Computed values

When trigonal Ba2Rh in P-3m1, No. 164 is calculated with GGA-PBE, the total spin moment per formula unit is 0.00 μB. When tetragonal Pd2Pt3 in I4/mmm, No. 139 is calculated with r2SCAN meta-GGA, the net moment is 1.64 μB/formula unit. We ran DFT-LDA on CoNiCu in Fmm2 (remark: another spin order may be lower) and found that its total spin moment is 2.10 μB/formula unit. When orthorhombic Fe11Si in Cmmm, No. 65 is calculated with TM (remark: doubtful: the result may owe much to the strain of another method's geometry), the net moment per formula unit is 25.44 μB. We ran r2SCAN+U+rVV10 on monoclinic CoSnF7 in P21/c, No. 14 and found that its net moment per formula unit is 0.00 μB. When tetragonal Co3GeAl2 in P4/mmm, No. 123 is calculated with rSCAN (remark: another spin order may be lower), the total spin moment per formula unit is 1.61 μB. We ran r2SCAN+rVV10 on 2H-ZnS and found that its total spin moment is 0.00 μB/formula unit. When tetragonal CaBe2GeSi in P4/nmm, No. 129 is calculated with GGA-PBE, the total magnetic moment is 0.00 μB per formula unit. When Ni6Zn2C in P4/mmm is calculated with r2SCAN meta-GGA, the net moment is 0.00 μB per formula unit. When Ba2ScRuO6 in Fm-3m is calculated with GGA-PBEsol (remark: not the ground state), the magnetic moment is 2.79 μB per formula unit. When tetragonal Ni5Pd in P4/mmm, No. 123 is calculated with r2SCAN meta-GGA (remark: another spin order may be lower), the magnetic moment is 3.97 μB per formula unit. When orthorhombic Fe2Co in Cmmm, No. 65 is calculated with WC, the total magnetic moment per formula unit is 6.89 μB. When MnCuP in P-62m is calculated with GGA-PBE (remark: other calculations of this phase find no net moment), the magnetic moment per formula unit is 2.65 μB. We ran r2SCAN+U on tetragonal Cs4Ti3F13 in I-4m2, No. 119 (remark: the magnetic order is undecided) and found that its magnetic moment per formula unit is 3.0 μB. When orthorhombic NaTl2TaS4 in Ama2, No. 40 is calculated with GGA-PBE, the magnetic moment per formula unit is 0.00 μB. We ran r2SCAN meta-GGA on triclinic Na3LiMo6Se8 in P-1, No. 2 and found that its total magnetic moment per formula unit is 0.00 μB. We ran PBE+D3(BJ) on monoclinic VPtTe4 in P2/m, No. 10 (remark: other calculations of this phase find no net moment) and found that its magnetic moment is 1.62 μB per formula unit. When inverse Heusler Fe2CoSi in F-43m, No. 216 is calculated with GGA-PBEsol, the magnetic moment is 4.86 μB/formula unit. When Li4Co2Si3O10 in C2/c is calculated with r2SCAN+U, the magnetic moment per formula unit is 0.00 μB. We ran r2SCAN meta-GGA on monoclinic Hf12Si13 in P2/m, No. 10 and found that its total magnetic moment is 0.00 μB/formula unit. When PbTi4S8 in R-3m is calculated with r2SCAN meta-GGA, the magnetic moment per formula unit is 0.92 μB. We ran r2SCAN meta-GGA on monoclinic CaThNb2O8 in C2, No. 5 and found that its magnetic moment is 0.00 μB/formula unit. When hexagonal ScNiAs in P63/mmc, No. 194 is calculated with r2SCAN meta-GGA, the magnetic moment is 0.00 μB per formula unit. We ran r2SCAN meta-GGA on CuNi14CoTh16N32 in Cm (remark: the magnetic order is undecided) and found that its magnetic moment is 2.39 μB/formula unit.